First-principles data

formula  symmetry  system  method  result
HfSi₂(010)/rhombohedral LaAlO₃(011̄2) junction, fit 3  -  -  r²SCAN+rVV10  smallest cross-interface atomic separation 1.96 Å
orthorhombic Np₂RbCl₇  Cmmm  -  r²SCAN+rVV10  electron effective mass 8.20 mₑ
monoclinic Ta₂O₉Te₂  P2₁/c  point defect Ti_Ta, Wyckoff position 4e at (0.37, 0.0, 0.6)  hybrid DFT (HSE06)  (2+/+) double donor level above the valence band 1.02 eV; (2+/+) double donor level below the conduction band 3.66 eV; (+/-) transition level above the valence band 1.04 eV; (+/-) transition level below the conduction band 3.64 eV; (-/2-) double acceptor level above the valence band 4.47 eV; (-/2-) double acceptor level below the conduction band 0.20 eV
tetragonal Ga₄AuPt₃Ba₂  P4̄m2  -  DFT (r2SCAN)  partial DOS of Ba 5d states at EF per eV and Ba atom 0.55; partial DOS of Pt 5d states at EF per eV and Pt atom 0.29; partial DOS of Au 5d states at EF per eV and Au atom 0.11; partial DOS of Ga 4s states at EF per eV and Ga atom 0.071; partial DOS of Ga 4p states at EF per eV and Ga atom 0.62